{"formula": "monoclinic RbScCr2O8", "sg": "C2/m, no. 12", "xc": "DFT (r2SCAN)", "Fröhlich α (electrons)": 4.65, "stabilisation energy of the electron polaron [meV]": 249, "electron polaron effective mass [mₑ]": 6.7, "hole polaron coupling constant (Froehlich alpha)": 7.32, "average LO phonon energy [meV]": 51}
{"formula": "trigonal Na3ReO5", "sg": "P3121, no. 152", "xc": "DFT (r2SCAN)", "Fröhlich α (electrons)": 12.4, "hole polaron coupling constant (Froehlich alpha)": 23.5, "average LO phonon energy [meV]": 40}